1. Ir2ZnB (space group Cmcm): r²SCAN C$_{44}$ 110 GPa, C$_{55}$ 90.0 GPa, C$_{66}$ 96.8 GPa
2. AgZnGaS$_3$ (space group Cm, monoclinic): r2SCAN shifted to the HSE06 gap computed optical absorption onset relative to E$_g$ 0.27 eV, E$_{onset}$ (direct absorption, α = 10/μm) 3.74 eV, direct optical absorption coefficient α at λ = 589 nm 0.76 per μm, photovoltaic efficiency limit of a 0.5 μm film from direct optical transitions 16.6 %
3. CaAl2Si2-type BaCd$_2$As$_2$ (space group P-3m1, trigonal), As self-interstitial, in the growth that favours it most: r2SCAN+rVV10 with HSE06 band edges (remark: further charges may be stable) E$_f$(q = +3, E$_F$ = E$_{VBM}$) 1.86 eV, E$_f$(q = +2, E$_F$ = E$_{VBM}$) 1.90 eV, E$_f$(q = +1, E$_F$ = E$_{VBM}$) 1.97 eV, E$_f$(q = 0, E$_F$ = E$_{VBM}$) 2.51 eV, E$_f$(q = -1, E$_F$ = E$_{VBM}$) 3.07 eV, E$_f$(q = -2, E$_F$ = E$_{VBM}$) 5.00 eV
4. Cu4Au3Zn2 (space group P-1): r²SCAN interband contribution to ε$_2$ at 0.5 eV 79, interband contribution to ε$_2$ at 0.75 eV 35, interband contribution to ε$_2$ at 1 eV 20, interband contribution to ε$_2$ at 1.25 eV 9.2, interband contribution to ε$_2$ at 1.5 eV 5.6, interband contribution to ε$_2$ at 2 eV 4.0
5. MgZn$_{11}$Al (space group C2/m, monoclinic): r²SCAN CIELAB lightness 92, a* value 0.00, yellowness (b*) 0.00, CIELAB chroma C* 0.00
6. Y$_2$Hf$_2$O$_5$S$_2$ (space group I4/mmm, tetragonal): HSE06 computed energy gap 3.54 eV
7. Li3Ni2CoO6 (space group C2/m): r2SCAN+U avg. Bader vol. (Li) 2.9 Å3, avg. Bader vol. (Ni) 7.4 Å3, avg. Bader vol. (Co) 7.0 Å3, avg. Bader vol. (O) 11.5 Å3
8. RbNa$_2$P (space group R3m, rhombohedral), on the lattice of CsNa2P: HSE06 computed energy gap 0.34 eV
9. CaZn(CO3)2 (space group R-3), N on O's site: r2SCAN with HSE06 band edges (remark: further charges may be stable) emission linewidth at 300 K for electron capture by the 0 charge state 0.88 eV
10. In$_2$TeS$_5$ (space group P1, triclinic): r2SCAN+rVV10 energy separation between the two highest valence bands 0.12 eV
11. Ti$_2$Ag$_3$ (space group I4/mmm, tetragonal), at 10 GPa: PBEsol volume per atom 15.6 Å3/atom
12. TiIrAl$_5$ (space group P4/mmm, tetragonal): r²SCAN formation energy per atom -0.60 eV atom⁻¹
13. cubic GaP(110)/rhombohedral BiAlO$_3$(11-20): r2SCAN+rVV10 shortest distance across the interface 1.87 Å
14. CsBiO$_2$ (space group C2/c, monoclinic): PBEsol highest Gamma-point phonon wavenumber of the calculated cell 546.4 cm-1
15. CsAgSnCl$_6$ (space group P312, trigonal), +4.5% shear strain between [11-20] and [1-100]: PBEsol (remark: without LO-TO splitting) maximum zone-center phonon frequency (no LO-TO splitting) 291 cm-1
16. Sc2GaN3 (space group P21/m), on the lattice of Sc2InN3: HSE06 computed energy gap 2.00 eV